Computed values

PBEsol gives Ba2Ca2P2O (space group I4/mmm) a computed minimum direct energy gap of 0.381 eV.

r2SCAN+rVV10 with HSE06 band edges gives Co2MnSi (110) on top of KH (100), coincidence cell 2 (remark: this method failed a lab check: a barrier's change between two metals on one substrate) a φ_Bn of 2.51 eV and a φ_Bp of 1.99 eV.

r2SCAN+U gives K2U(BO3)2 (space group R-3m) a U-projected spin moment magnitude from a calculation with spin-orbit coupling of 1.58 μB and a total spin magnetic moment with spin-orbit coupling of 1.90 μB per formula unit.

AM05 gives Co2Pd3Ni (space group C2/m) a density of states N(E) averaged over approximately E_F ± 0.2 eV of 1.177 states/eV per atom, a spin polarisation near the Fermi level of -74.01 % and a maximum local spin moment of 1.884 μB.

r2SCAN predicts that SrMgGe (space group Pnma) has a Frohlich constant for electrons of 0.451, an E_b (electron polaron) of 9.8 meV and an average LO phonon energy of 22 meV.

r2SCAN predicts that Nd2O2(O2) (space group C2/m) (remark: 4f levels left out) has a distance to the convex hull of 0.0 meV/atom and a ρ_calc of 6.69 g cm⁻³.

r2SCAN gives Sr2AuIn3 (space group Cm) a net spin moment of 0.00 Bohr magnetons per atom.

r2SCAN gives Ba5Rh2O9 (space group P321) a magnetization of 0.089 T and a spin polarization ratio at the Fermi level of -100 %.